First-principles data

PBEsol predicts that YMn2SnSi in I4mm has a volume of the conventional unit cell of 173.7 Å³, a number of formula units Z of 2 and a volume per atom of 17.37 Å³.